Simulation summary

KNbS2 in P63/mmc, Br substituting for S by r2SCAN with HSE06 band edges => unpaired-electron count n_unp at a net charge of +1 0.00, unpaired-electron count n_unp at a net charge of 0 1
Ca3Ti2O7 in Cmc21, Nb on Ti's site by r2SCAN with HSE06 band edges (remark: further charges may be stable) => unpaired-electron count n_unp at a net charge of +1 0.00, unpaired-electron count n_unp at a net charge of 0 1
ScAlTeO6 in P-31c, Te vacancy by r2SCAN with HSE06 band edges (remark: further charges may be stable) => unpaired-electron count n_unp at a net charge of -4 0.00, unpaired-electron count n_unp at a net charge of -5 1, unpaired-electron count n_unp at a net charge of -6 0.00
RbLaW2O8 in C2/m, O vacancy, 4i site at (0.49, 0, 0.65) by r2SCAN with HSE06 band edges => unpaired-electron count n_unp at a net charge of +2 0.00, unpaired-electron count n_unp at a net charge of +1 1, unpaired-electron count n_unp at a net charge of 0 0.00, unpaired-electron count n_unp at a net charge of -1 1, unpaired-electron count n_unp at a net charge of -2 0.00
NbSbO4 in Pna21, Nb self-interstitial by r2SCAN with HSE06 band edges (remark: further charges may be stable) => unpaired-electron count n_unp at a net charge of +5 0.00, unpaired-electron count n_unp at a net charge of 0 1, unpaired-electron count n_unp at a net charge of -1 0.00
Mg3HgO4 in Cmmm, interstitial Hg by r2SCAN with HSE06 band edges (remark: further charges may be stable) => unpaired-electron count n_unp at a net charge of +2 0.00, unpaired-electron count n_unp at a net charge of +1 1
Y3O4Br in Cmcm, O vacancy, Wyckoff 4c, x = 0, y = 0.57, z = 0.25 by r2SCAN with HSE06 band edges => unpaired-electron count n_unp at a net charge of +2 0.00, unpaired-electron count n_unp at a net charge of +1 1, unpaired-electron count n_unp at a net charge of 0 0.00, unpaired-electron count n_unp at a net charge of -1 1
Ba2Bi2O7 in Imma, N substituting for O, crystallographic site 4e, x/a = 0, y/b = 0.25, z/c = 0.85 by r2SCAN with HSE06 band edges (remark: further charges may be stable) => unpaired-electron count n_unp at a net charge of +2 1
orthorhombic perovskite CaZrS3, S self-interstitial by r2SCAN with HSE06 band edges => unpaired-electron count n_unp at a net charge of +6 0.00, unpaired-electron count n_unp at a net charge of +4 0.00, unpaired-electron count n_unp at a net charge of +3 1, unpaired-electron count n_unp at a net charge of +2 0.00, unpaired-electron count n_unp at a net charge of 0 0.00, unpaired-electron count n_unp at a net charge of -2 0.00
NaCa2Si3O8(OH) in P-1, La substituting for Ca, 2i site at (0.36, 0.9, 0.14) by r2SCAN with HSE06 band edges (remark: further charges may be stable) => unpaired-electron count n_unp at a net charge of +1 0.00, unpaired-electron count n_unp at a net charge of 0 1
hexagonal beta-CuSCN, interstitial H atom by r2SCAN with HSE06 band edges => unpaired-electron count n_unp at a net charge of +1 0.00, unpaired-electron count n_unp at a net charge of 0 1, unpaired-electron count n_unp at a net charge of -1 0.00
LaAsO4 in I41/a, interstitial O by r2SCAN with HSE06 band edges => unpaired-electron count n_unp at a net charge of +2 2, unpaired-electron count n_unp at a net charge of +1 1, unpaired-electron count n_unp at a net charge of 0 0.00, unpaired-electron count n_unp at a net charge of -2 0.00
Ca3AsCl3 in Pm-3m, Cl vacancy by r2SCAN+rVV10 with HSE06 band edges => unpaired-electron count n_unp at a net charge of +1 0.00, unpaired-electron count n_unp at a net charge of 0 1
Ag6Mo10O33 in P-1, Cl substituting for O, 2i site at (0.04, 0.62, 0.63) by r2SCAN with HSE06 band edges => unpaired-electron count n_unp at a net charge of +1 0.00, unpaired-electron count n_unp at a net charge of 0 1, unpaired-electron count n_unp at a net charge of -1 0.00
Zn4BeS5 in I-4m2, Zn self-interstitial by r2SCAN with HSE06 band edges (remark: further charges may be stable) => unpaired-electron count n_unp at a net charge of +2 0.00, unpaired-electron count n_unp at a net charge of +1 1, unpaired-electron count n_unp at a net charge of 0 0.00
YAlTeO6 in P-31c, Y vacancy by r2SCAN with HSE06 band edges => unpaired-electron count n_unp at a net charge of -2 1, unpaired-electron count n_unp at a net charge of -3 0.00
garnet-type Ca3Zn3Te2O12, Al substituting for Zn by r2SCAN with HSE06 band edges (remark: further charges may be stable) => unpaired-electron count n_unp at a net charge of +1 0.00, unpaired-electron count n_unp at a net charge of 0 1
Sr4AlNbO8 in P21/c, Ni substituting for Nb by r2SCAN with HSE06 band edges => unpaired-electron count n_unp at a net charge of +1 0.00, unpaired-electron count n_unp at a net charge of 0 1, unpaired-electron count n_unp at a net charge of -1 0.00, unpaired-electron count n_unp at a net charge of -2 1, unpaired-electron count n_unp at a net charge of -3 2
CaB4O7 in Pmn21, Li substituting for Ca by r2SCAN with HSE06 band edges (remark: further charges may be stable) => unpaired-electron count n_unp at a net charge of 0 1, unpaired-electron count n_unp at a net charge of -1 0.00
RbCu2VS4 in Ama2, S vacancy, at (0.25, 0.3, 0.51) on the 4b Wyckoff position by r2SCAN with HSE06 band edges (remark: further charges may be stable) => unpaired-electron count n_unp at a net charge of +1 1, unpaired-electron count n_unp at a net charge of 0 0.00
MgHgO2 in R-3m, Cl substituting for O by r2SCAN with HSE06 band edges (remark: further charges may be stable) => unpaired-electron count n_unp at a net charge of +1 0.00, unpaired-electron count n_unp at a net charge of 0 1
minrecordite (CaZn(CO3)2), Zn vacancy by r2SCAN with HSE06 band edges (remark: further charges may be stable) => unpaired-electron count n_unp at a net charge of -1 1, unpaired-electron count n_unp at a net charge of -2 0.00
Ba3HfF10 in Cmcm, Hf self-interstitial by r2SCAN with HSE06 band edges => unpaired-electron count n_unp at a net charge of +4 0.00, unpaired-electron count n_unp at a net charge of +2 0.00, unpaired-electron count n_unp at a net charge of +1 1, unpaired-electron count n_unp at a net charge of 0 0.00, unpaired-electron count n_unp at a net charge of -1 1
roterbärite (BiCuPdSe3), Cu on the Pd site by r2SCAN with HSE06 band edges (remark: further charges may be stable) => unpaired-electron count n_unp at a net charge of 0 1, unpaired-electron count n_unp at a net charge of -1 0.00